Simulation summary

## IrRh₂Pt₁₂ in I4/m, at 20 GPa
vdW-DF3-opt2 results
density of states within about 0.4 eV of the Fermi level: 1.434 states/eV per atom

## HfZr₂AuN in P4/mmm
MS2 results
density of states within about 0.4 eV of the Fermi level: 0.622 states/eV per atom

## HfZr2Ni4Ge2Si2 in Immm
r²SCAN results
density of states within about 0.4 eV of the Fermi level: 0.374 states/eV per atom
shear modulus (Hill average): 108.4 GPa
Young's modulus (Hill average): 269.5 GPa
Poisson's ratio (Hill average): 0.242
longitudinal speed of sound in a polycrystal: 6.186 km/s
transverse speed of sound in a polycrystal: 3.607 km/s

## RhAuCd2In2 in P4/mmm
OFR2 results
density of states within about 0.4 eV of the Fermi level: 0.466 states/eV per atom